Computed values

- Fr3CsPt2H4 in Amm2: r2SCAN+SOC unit-cell volume 546.1 Å³, number of formula units Z 2
- orthorhombic Ba3Rh3CuIr2Sn6 in F222, No. 22: PET-MAD-S 1.6 (machine-learned potential) cell volume (Z = 4) 1453 Å³